tetragonal CaLaS2 (#123) by PET-OMAD-S (machine-learned potential) => lowest zone-center optical phonon frequency (negative if imaginary) 101.9 cm^-1, mean linear thermal expansivity at 300 K 21.91 ppm/°C, α_⊥c(300 K) 20.80 ppm/°C, linear expansion coefficient α_∥c at 300 K 24.14 ppm/°C, average Grüneisen parameter at 300 K 2.760, C_p at 300 K 98.16 J/(mol K)
orthorhombic La3NiRh2In2Sn (#38) by r2SCAN => convex hull distance ΔE_hull 4 meV per atom, E_coh per atom 4.70 eV/atom, Fermi-level density of states 0.61 per eV per atom, bare Sommerfeld coefficient 12.87 mJ/(mol K²), theoretical density 8.35 g/cm³, formation energy with SOC -0.767 eV/atom
orthorhombic HfMn5Al7 (#44) by r2SCAN => convex hull distance ΔE_hull 88 meV per atom, E_coh per atom 3.94 eV/atom, Fermi-level density of states 0.53 per eV per atom, bare Sommerfeld coefficient 16.2 mJ/(mol K²), theoretical density 5.59 g/cm³, formation energy with SOC -0.279 eV/atom
tetragonal La2CoNiC (#123) by r2SCAN => convex hull distance ΔE_hull 98 meV per atom, E_coh per atom 5.12 eV/atom, Fermi-level density of states 0.48 per eV per atom, bare Sommerfeld coefficient 5.65 mJ/(mol K²), theoretical density 6.76 g/cm³
Ca3LaRhO6 (R-3c) by r2SCAN => heat capacity at 50 K and constant volume 35 J/(mol K), heat capacity at 100 K and constant volume 103 J/(mol K), heat capacity at 200 K and constant volume 190 J/(mol K), heat capacity at 298 K and constant volume 228 J/(mol K), heat capacity at 600 K and constant volume 261 J/(mol K), heat capacity at 1000 K and constant volume 270 J/(mol K)
ThSiSe (I4/mmm) by r2SCAN => convex hull distance ΔE_hull 18 meV per atom, E_coh per atom 5.73 eV/atom, Fermi-level density of states 0.13 per eV per atom, bare Sommerfeld coefficient 0.93 mJ/(mol K²), theoretical density 7.92 g/cm³, formation energy with SOC -1.347 eV/atom; vs measured: ThSiSe (tetragonal, P4/nmm): density = 7.99 g/cm³ (X-ray density)
monoclinic Ag2RhF6 (#14) by r2SCAN => convex hull distance ΔE_hull 13 meV per atom, E_coh per atom 3.36 eV/atom, Fermi-level density of states 0.45 per eV per atom, bare Sommerfeld coefficient 9.63 mJ/(mol K²), theoretical density 5.09 g/cm³
orthorhombic Eu3NbN4 (#42) by r2SCAN => convex hull distance ΔE_hull 0.0 meV per atom, E_coh per atom 5.35 eV/atom, Fermi-level density of states 0.99 per eV per atom, bare Sommerfeld coefficient 18.72 mJ/(mol K²), theoretical density 8.01 g/cm³
monoclinic TlTbP2Se6 (#4) by r2SCAN+rVV10 => vibrational contribution to the entropy at 50 K 69 J/(mol K), vibrational contribution to the entropy at 100 K 164 J/(mol K), vibrational contribution to the entropy at 200 K 296 J/(mol K), vibrational contribution to the entropy at 298 K 384 J/(mol K), vibrational contribution to the entropy at 600 K 550 J/(mol K), vibrational contribution to the entropy at 1000 K 676 J/(mol K)
trigonal ZrTiNbN3 (#156) by PBEsol+DMFT => Sommerfeld parameter γ 6.120 mJ/(mol K²)
TaNb5Pt2 (P-4m2) by r2SCAN => convex hull distance ΔE_hull 0.0 meV per atom, E_coh per atom 6.89 eV/atom, Fermi-level density of states 1.21 per eV per atom, bare Sommerfeld coefficient 22.80 mJ/(mol K²), theoretical density 12.44 g/cm³, formation energy with SOC -0.472 eV/atom
ScRhAgAu (Pmmm) by r2SCAN => convex hull distance ΔE_hull 37 meV per atom, E_coh per atom 4.53 eV/atom, Fermi-level density of states 0.13 per eV per atom, bare Sommerfeld coefficient 1.24 mJ/(mol K²), theoretical density 11.36 g/cm³, formation energy with SOC -0.604 eV/atom
hexagonal YPt3Al2 (#194) by r2SCAN => convex hull distance ΔE_hull 0.0 meV per atom, E_coh per atom 5.98 eV/atom, Fermi-level density of states 0.27 per eV per atom, bare Sommerfeld coefficient 3.84 mJ/(mol K²), theoretical density 11.79 g/cm³, formation energy with SOC -1.231 eV/atom
orthorhombic GdSI (#59) by r2SCAN+rVV10 => heat capacity at 50 K and constant volume 32.7 J/(mol K), heat capacity at 100 K and constant volume 53.4 J/(mol K), heat capacity at 200 K and constant volume 67.5 J/(mol K), heat capacity at 298 K and constant volume 71.4 J/(mol K), heat capacity at 600 K and constant volume 73.8 J/(mol K), heat capacity at 1000 K and constant volume 74.4 J/(mol K)
cubic MoTlBr6 (#225) by PBEsol+DMFT => Sommerfeld parameter γ 83.52 mJ/(mol K²)
tetragonal LiEuBr4 (#88) by r2SCAN+rVV10 => convex hull distance ΔE_hull 32 meV per atom, E_coh per atom 3.45 eV/atom, Fermi-level density of states 0.61 per eV per atom, bare Sommerfeld coefficient 8.64 mJ/(mol K²), theoretical density 4.77 g/cm³
monoclinic Ni2Pd8Zn (#12) by r2SCAN => convex hull distance ΔE_hull 26 meV per atom, E_coh per atom 4.08 eV/atom, Fermi-level density of states 0.77 per eV per atom, bare Sommerfeld coefficient 19.9 mJ/(mol K²), theoretical density 11.02 g/cm³
hexagonal LaRh (#194) by r2SCAN => convex hull distance ΔE_hull 0.0 meV per atom, E_coh per atom 5.50 eV/atom, Fermi-level density of states 0.32 per eV per atom, bare Sommerfeld coefficient 1.52 mJ/(mol K²), theoretical density 8.11 g/cm³
rhombohedral Ti3Ru2Ir3CuGe (#160), element: Ge by a learned potential, harmonic, at constant volume, without any electrons' part, on a structure that the potential relaxed and DFT didn't => harmonic vibrational heat capacity at T = 298 K using a machine-learning force field (MLFF) 230 J/(mol K)
EuAu2GaAl (P4/nmm) by r2SCAN => convex hull distance ΔE_hull 0.0 meV per atom, E_coh per atom 3.80 eV/atom, Fermi-level density of states 0.63 per eV per atom, bare Sommerfeld coefficient 7.45 mJ/(mol K²), theoretical density 10.35 g/cm³, formation energy with SOC -0.736 eV/atom
orthorhombic SrLa3O4Se3 (#38) by r2SCAN => convex hull distance ΔE_hull 46 meV per atom, E_coh per atom 5.85 eV/atom, Fermi-level density of states 0.15 per eV per atom, bare Sommerfeld coefficient 3.7 mJ/(mol K²), theoretical density 5.62 g/cm³
tetragonal Mg2Pd5Sb2 (#123) by r2SCAN => convex hull distance ΔE_hull 228 meV per atom, E_coh per atom 3.60 eV/atom, Fermi-level density of states 0.34 per eV per atom, bare Sommerfeld coefficient 7.29 mJ/(mol K²), theoretical density 8.17 g/cm³, formation energy with SOC -0.375 eV/atom
Ti2Co, (001) film, about 10 Å thick ({100} on the underlying cubic axes), with Zr for the outermost Ti by PBEsol+DMFT => Sommerfeld parameter γ 24.264 mJ/(mol K²)
rhombohedral Sb4As3 (#166) by r2SCAN+rVV10, harmonic, at constant volume => harmonic heat capacity at 298 K by r2SCAN 168.7 J/(mol K)